DFT results

According to r2SCAN + spin-orbit coupling, p-type conduction in Cs2Pb(NO3)2Cl2 (I41/amd) has a highest power factor over relaxation time (300 K) of 6.9 ×10¹⁰ W/(m K² s), a highest power factor over relaxation time (600 K) of 13 ×10¹⁰ W/(m K² s) and a highest power factor over relaxation time (900 K) of 18 ×10¹⁰ W/(m K² s).
According to r2SCAN+rVV10 and r2SCAN, InAl2Sb3 (Cc) has a strongest infrared line of 311 cm-1, a strongest infrared line's intensity of 309 km/mol, a total infrared intensity of 1155 km/mol and a highest polar longitudinal frequency of 325 cm-1.
At the DFT (r2SCAN) level, Ag3GaAl (Cmcm) shows a plasma frequency of 6.26 eV, a rms Fermi velocity of 10.2 ×10⁵ m/s, a resistivity times mean free path of 13.8 ×10⁻¹⁶ Ω m², a lowest plasma frequency of 5.31 eV, a highest plasma frequency of 6.83 eV and a resistivity times mean free path along best axis of 12.2 ×10⁻¹⁶ Ω m².
At the harmonic phonons in HSE06 (as a correction to r2SCAN's) level, Y3ScO6 (Ia-3) shows a mean phonon frequency by HSE06 of 333 cm⁻¹, a zero-point energy by HSE06 of 62.0 meV per atom, a lowest frequency by HSE06 among the waves that double the primitive cell (negative if imaginary) of 78 cm⁻¹ and a top of the phonon spectrum by HSE06 of 635 cm⁻¹.
According to r2SCAN+rVV10, Hg5Se4S (R3m) has a bulk modulus of 55 GPa.
According to r2SCAN+rVV10 shifted to the HSE06 gap, tetrafluorophosphorane (P21/c) has an onset of direct absorption at 1 per μm of 9.63 eV, a computed onset above band gap of 0.07 eV, an onset of direct absorption at 10 per μm of 9.90 eV, a direct absorption at 589 nm of 0.00 per μm and an efficiency of an ideal solar cell 0.5 μm thick by direct absorption of 0.0 %.
According to DFT (r2SCAN), Sc2AuSe (R-3m) has a states at the Fermi level per eV per atom of its element (Sc 3d) of 0.69, a states at the Fermi level per eV per atom of its element (Au 5d) of 0.045 and a states at the Fermi level per eV per atom of its element (Se 4p) of 0.071.
According to DFT (r2SCAN), Ni7Ir3Si4 (C2/m) has a states at Fermi level with spin-orbit coupling of 0.57 per eV per atom and a cohesive energy with spin-orbit coupling of 5.37 eV/atom.